First-principles data

Crystal & Symmetry & Case & Theory & Remark & Formation energy [eV atom⁻¹] & lab value \\
\hline
rock-salt NTi & Fm$\bar{3}$m & - & r2SCANh & - & -1.96 & formation enthalpy -336 kJ/mol, or -1.74 eV/atom (NaCl type, 298 K) \\
Sb$_{2}$S$_{1.125}$Se$_{1.875}$ & Pnma & random solid solution & r2SCAN+rVV10 & - & -0.29 & - \\
rhombohedral Hg$_{4}$PbSSe$_{4}$ & R3m & - & MACE-MPA-0 (machine-learned potential) & - & -0.13 & - \\
rhombohedral Ba$_{2}$ClN & R3m & - & r2SCAN+rVV10 & - & -1.66 & - \\
trigonal AlGaGe$_{2}$O$_{8}$Sr & P3 & - & WC & doubtful: it includes the strain energy of another functional's geometry & -2.20 & - \\
CoNi2CuGa6 & P3m1 & - & r2SCAN meta-GGA & - & -0.29 & - \\
orthorhombic AlGd & Cmcm & - & r2SCAN meta-GGA & - & -0.44 & - \\
monoclinic BiCl$_{6}$Er & C2 & - & r2SCAN+rVV10 & - & -1.95 & - \\
NaCeBe$_2$H$_8$ (sodium cerium beryllium hydride) & No. 148 & - & r2SCAN meta-GGA & - & -0.36 & - \\
hexagonal C$_{2}$Hf$_{2}$InTa & P6$_{3}$/mmc & - & r2SCAN meta-GGA & - & -0.82 & - \\
monoclinic Ge$_{5}$La$_{5}$Rh$_{2}$ & C2/m & - & r2SCAN meta-GGA & - & -0.88 & - \\
Sc(NH3)Br3 & P-1 & - & r2SCAN+rVV10 & - & -1.24 & - \\